DFT results

Within PBEsol, tetragonal Cu₃GeO₄ in I4̄2m, tetragonal is found to have a net magnetic moment of 1.00 μB per formula unit.
hexagonal V₂N was studied in PBEsol, where its magnetic moment equals 0.00 μB/formula unit.
CsPd2S3 in R-3m was studied in r2SCAN+rVV10, where its net magnetic moment equals 0.00 μB per formula unit.
monoclinic K₂TaNbSe₆ in Cm, monoclinic was studied in r²SCAN, where its total magnetic moment equals 0.00 μB/formula unit.